First-principles data

Q: What does GGA-PBEsol give for MgS3 in P-421m, #113?
A: The unit cell volume is 180.9 Å³ and the number of atoms in the cell is 8.

Q: What does BEEF-vdW give for Ga6NP4As in P3m1, #156?
A: The volume of the conventional unit cell (12 atoms) is 240.3 Å³ and the volume per atom is 20.02 Å³.

Task: estimate the r²SCAN+rVV10 result for cubic niobium monocarbide.
Answer: unit cell volume (Z = 4) 89.60 Å³

Task: estimate the AM05 result for Mg3CaGe8 in R-3m, #166.
Answer: unit cell volume (hexagonal axes, Z = 3) 776.1 Å³